Computed values

## PuMoB4 (Pbam)
r2SCAN meta-GGA results
magnitude of the Pu spin magnetic moment with spin-orbit coupling: 4.08 Bohr magnetons
magnitude of the Mo spin magnetic moment with spin-orbit coupling: 0.15 Bohr magnetons

## TiTaC<sub>2</sub> (P4/mmm)
PBEsol + SOC results
energy below which phonons contribute half of the electrical resistivity at 77 K: 19 meV

## KGaO2 (P63/mmc)
MACE-MPA-0 (machine-learned potential) results
ΔE<sub>f</sub>: -1.8 eV per atom

## Rh<sub>2</sub>Cu<sub>2</sub>Zn<sub>3</sub> (R-3m)
HSE06 hybrid DFT results
B<sub>0</sub>: 145 GPa